* MgZr2Rh (P4mm): MS-B86bl volume of the unit cell 79.11 Å³, number of atoms in the cell 4, volume per atom 19.78 Å³
* InSn3 (Fm-3m): r2SCAN meta-GGA volume of the unit cell 436.1 Å³, number of formula units Z 4